CuPS3 in P42/mnm, at 2 GPa
functional: r²SCAN
volume: 20 Å³ per atom

alpha-Ge, Br substitutional (Br$_\text{Ge}$)
functional: r2SCAN with HSE06 band edges
remark: further charges may be stable
unpaired electrons (charge +2): 1
unpaired electrons (charge +1): 0.00
unpaired electrons (charge 0): 1
unpaired electrons (charge -1): 0.00

normal spinel Mg2TiO4 in Fd-3m, F on O's site
functional: HSE06
transition level above valence band (+1/0): 4.37 eV
transition level below conduction band (+1/0): 1.93 eV
transition level above valence band (0/-1): 5.45 eV
transition level below conduction band (0/-1): 0.85 eV

BaP$_{4}$Te$_{2}$ in Pnma
functional: r2SCAN+rVV10
highest phonon frequency: 497 cm-1
mean phonon frequency: 207 cm-1
Debye temperature of the mean phonon frequency: 398 K
widest phonon gap: 92 cm-1
zero point energy: 38.6 meV/atom
isochoric specific heat at 298 K: 0.302 J/(g K)

Bi$_{3}$Sb$_{3}$Se$_{4}$S$_{2}$Te$_{3}$ in P1
functional: HSE06+D3
density: 6.611 g/cm³
mean distance to the nearest neighbour: 2.777 Å
lattice constant a: 7.136 Å
lattice constant b: 7.150 Å
lattice constant c: 10.23 Å
mean distance from Bi to its 6 nearest neighbours: 3.017 Å

langasite-type Sr$_{3}$Ga$_{3}$TaSi$_{2}$O$_{14}$, valence-band holes
functional: r2SCAN with spin–orbit coupling
remark: The holes are so heavy that they may hop rather than move in bands, which the calculation assumes
highest power factor over relaxation time (300 K): 11 ×10¹⁰ W/(m K² s)
highest power factor over relaxation time (600 K): 10 ×10¹⁰ W/(m K² s)
highest power factor over relaxation time (900 K): 10 ×10¹⁰ W/(m K² s)

Th$_{2}$Au$_{3}$Ga in Pmm2
functional: r²SCAN
states at the Fermi level per eV per atom of its element (Th 6d): 0.83
states at the Fermi level per eV per atom of its element (Th 5f): 0.30
states at the Fermi level per eV per atom of its element (Au 5d): 0.063
states at the Fermi level per eV per atom of its element (Ga 4s): 0.035
states at the Fermi level per eV per atom of its element (Ga 4p): 0.45

Mo$_{2}$P in Pnma, (111) face
functional: r²SCAN
surface energy: 2.3 J/m²

CaLaCu$_{4}$ in Immm
functional: r²SCAN
electrons per atom (filled shells, La 5d): 2.6
band centre from the Fermi level (filled shells, La 5d): -2.37 eV
electrons per atom (filled shells, La 4f): 0.2
band centre from the Fermi level (filled shells, La 4f): -2.03 eV
electrons per atom (filled shells, Cu 3d): 9.8
band centre from the Fermi level (filled shells, Cu 3d): -3.14 eV

C$_{7}$H$_{8}$O$_{2}$S in P$\bar{1}$
functional: r2SCAN with spin–orbit coupling
valence spin splitting: 0.00 meV
valence spin splitting coefficient α: 0.00 eV Å
conduction spin splitting: 0.00 meV
conduction spin splitting coefficient α: 0.00 eV Å

Td-MoTe$_{2}$ contact to 1L-GaS
functional: r2SCAN+rVV10 with HSE06 band edges
remark: this method failed a lab check: a barrier's change between two contacts, against spectra
electron barrier: 1.216 eV
hole barrier: 2.058 eV

Co2P-type MnFeP
functional: r²SCAN
calculated band gap: 0.0 eV

In$_{2}$S$_{3}$ in Imm2
functional: r2SCAN+rVV10 and r2SCAN
elastic constant (C11): 77.9 GPa
elastic constant (C12): 7.9 GPa
elastic constant (C13): 21.0 GPa
elastic constant (C22): 52.6 GPa
elastic constant (C23): 25.3 GPa
elastic constant (C33): 33.5 GPa

CuMgInTe3 in Cm, Mg vacancy, in the growth that favours it most
functional: r2SCAN+rVV10 with HSE06 band edges
remark: further charges may be stable
formation energy with Fermi level at valence band top (charge -2): 2.01 eV

LaPdCuSi2 in I-4m2, pair: Cu Pd
functional: PET-MAD, in a cluster expansion on structures that the potential relaxed and DFT didn't
remark: not scaled to DFT
share of antisites at 1000 K by a learned potential's cluster expansion, scaled to DFT: 50 %
ordering energy by a learned potential's cluster expansion, scaled to DFT: -3 meV per atom

Ca3InAs3 in Pnma
functional: r2SCAN+rVV10
field gradient Vzz (In): -1.80 ×10²¹ V/m²
field gradient's asymmetry (In): 0.55
quadrupole coupling size (In): 33.6 MHz
highest NQR line (In): 5.46 MHz